## P2Zn [Pna21], carriers: holes, per-atom: 0.05
r2SCAN results
superconducting temperature with 0.05 holes per atom in r2SCAN: 9.2 K
superconducting temperature by anisotropic theory with 0.05 holes per atom in r2SCAN: 9.5 K
electron-phonon coupling λ with 0.05 holes per atom in r2SCAN: 0.73
logarithmic mean energy of the phonons that couple with 0.05 holes per atom in r2SCAN: 22.0 meV